Simulation summary

At the MS2 level, tetragonal SRO (I4/mcm, tetragonal) shows a net moment per formula unit of 1.99 μB.
At the DFT-r2SCAN level, In5Al3Pd2Ce (Cm, monoclinic) (remark: another spin order may be lower) shows a net magnetic moment of 1.09 μB/formula unit.
At the DFT-r2SCAN level, CrCa4N4 (Pnma, orthorhombic) shows a net moment of 0.00 μB/formula unit.
At the DFT-PBEsol level, BiP (C2/m) shows a total magnetic moment per formula unit of 0.00 μB.
At the DFT-r2SCAN level, tetragonal dimolybdenum boride shows a net magnetic moment of 0.00 μB/formula unit.
According to DFT-PBEsol, Mn2Te3 (R-3c, rhombohedral) has a total magnetic moment of 0.00 μB per formula unit.
At the DFT-PBEsol level, NiPdFe6 (P4/mmm, tetragonal) (remark: another spin order may be lower) shows a total magnetic moment per formula unit of 16.79 μB.
At the BEEF-vdW level, inverse Heusler CoFe2Si shows a total magnetic moment of 5.03 μB/formula unit.